When MgPd4Sn3 (space group I4/mmm) is calculated with r2SCAN, the colour CIELAB (L*) is 80, the colour CIELAB (a*) is 2, the colour CIELAB (b*) is 8 and the colour CIELAB (C*) is 9.